Computed values

PET-OMAD-S (machine-learned potential) predicts that Ag2Te (space group I4/mmm, no. 139) has a volume of the unit cell (Z = 2) of 142.9 Å³.
PET-MAD-S 1.6 (machine-learned potential) predicts that PdHgIn4 (space group Fd-3m, no. 227) has a unit cell volume (96 atoms) of 2305 Å³.
PBE predicts that WGeSi (space group I4mm, no. 107) has a cell volume of 87.34 Å³ and a number of atoms in the cell of 6.
HSE06 gives C-type Lu2Si2O7 a conventional cell volume of 279.0 Å³, a number of formula units Z of 2 and a volume per atom of 12.68 Å³.
SevenNet-l3i5 (machine-learned potential) predicts that PbSiGe6 (space group I-4, no. 82) has a unit cell volume (Z = 2) of 404.0 Å³.
r²SCAN gives NaCl-type ThSb a unit-cell volume of 259.1 Å³ and a number of formula units Z of 4.
r²SCAN predicts that Dy2Ni2Sn (space group P4/mbm, no. 127) has a conventional cell volume of 194.6 Å³ and a number of atoms in the cell of 10.
r2SCAN+D3 gives CuAl2O4 (space group Fd-3m) a unit cell volume of 516.9 Å³ and a number of atoms in the cell of 56.